r²SCAN run on SrGa2S4 [Fddd] finished: mean Bader atomic volume of strontium = 19.4 Å³, mean Bader atomic volume of gallium = 12.4 Å³, mean Bader atomic volume of sulfur = 30.0 Å³
r2SCAN+rVV10 run on CsKS [Pnma] finished: mean Bader atomic volume of cesium = 39.1 Å³, mean Bader atomic volume of potassium = 21.4 Å³, mean Bader atomic volume of sulfur = 41.5 Å³
r2SCAN+rVV10 run on Rb₂Pm₂NpS₆ [C2/m] finished: mean Bader atomic volume of rubidium = 28.8 Å³, mean Bader atomic volume of promethium = 18.6 Å³, mean Bader atomic volume of neptunium = 19.2 Å³, mean Bader atomic volume of sulfur = 34.4 Å³
r²SCAN run on Rb₂BaNb₂O₇ [C2/m] finished: mean Bader atomic volume of rubidium = 24.5 Å³, mean Bader atomic volume of barium = 20.8 Å³, mean Bader atomic volume of niobium = 9.1 Å³, mean Bader atomic volume of oxygen = 14.0 Å³
r2SCAN+U+rVV10 run on CrPaCl₆ [C2/m] finished: mean Bader atomic volume of chromium = 11.4 Å³, mean Bader atomic volume of protactinium = 19.8 Å³, mean Bader atomic volume of chlorine = 30.5 Å³
r²SCAN run on Sr₃RhZn₂ [Pnma] finished: mean Bader atomic volume of strontium = 24.2 Å³, mean Bader atomic volume of rhodium = 32.9 Å³, mean Bader atomic volume of zinc = 37.7 Å³
r2SCAN+rVV10 run on C₁₄H₇N₃O₆ [P2/c] finished: mean Bader atomic volume of carbon = 9.8 Å³, mean Bader atomic volume of hydrogen = 6.0 Å³, mean Bader atomic volume of oxygen = 16.7 Å³, mean Bader atomic volume of nitrogen = 7.9 Å³
r²SCAN run on LaMg7Al5 [Imm2] finished: mean Bader atomic volume of lanthanum = 27.0 Å³, mean Bader atomic volume of aluminum = 34.6 Å³
r2SCAN+rVV10 run on C₂H₈Ag₂ClN₅O₃S₂ [P1̄] finished: mean Bader atomic volume of silver = 21.7 Å³, mean Bader atomic volume of carbon = 6.2 Å³, mean Bader atomic volume of oxygen = 15.5 Å³, mean Bader atomic volume of nitrogen = 13.5 Å³, mean Bader atomic volume of hydrogen = 2.8 Å³, mean Bader atomic volume of sulfur = 24.4 Å³
r²SCAN run on YPt₃Al₉ [R32] finished: mean Bader atomic volume of yttrium = 15.6 Å³, mean Bader atomic volume of platinum = 40.0 Å³, mean Bader atomic volume of aluminum = 10.0 Å³
r²SCAN run on Ti₂NbNi₂Zn₂ [R3̄m] finished: mean Bader atomic volume of titanium = 10.8 Å³, mean Bader atomic volume of niobium = 16.1 Å³, mean Bader atomic volume of nickel = 16.2 Å³, mean Bader atomic volume of zinc = 15.7 Å³
r2SCAN+rVV10 run on BaRh₄Sb₁₂ [Im3̄] finished: mean Bader atomic volume of barium = 25.4 Å³, mean Bader atomic volume of rhodium = 19.7 Å³, mean Bader atomic volume of antimony = 25.7 Å³
r²SCAN run on strontium stannate (SrSnO₃) [C2/m] finished: mean Bader atomic volume of strontium = 17.8 Å³, mean Bader atomic volume of tin = 10.7 Å³, mean Bader atomic volume of oxygen = 15.4 Å³
r²SCAN run on CsRh₃S₅ [C2/m] finished: mean Bader atomic volume of cesium = 32.8 Å³, mean Bader atomic volume of rhodium = 14.2 Å³, mean Bader atomic volume of sulfur = 20.7 Å³
r2SCAN+rVV10 run on KTlSnTe₂ [C2/m] finished: mean Bader atomic volume of potassium = 22.2 Å³, mean Bader atomic volume of thallium = 35.0 Å³, mean Bader atomic volume of tin = 33.5 Å³, mean Bader atomic volume of tellurium = 47.7 Å³
r²SCAN run on CaRh2Zn3 [P6/mmm] finished: mean Bader atomic volume of calcium = 13.7 Å³, mean Bader atomic volume of rhodium = 21.0 Å³, mean Bader atomic volume of zinc = 15.2 Å³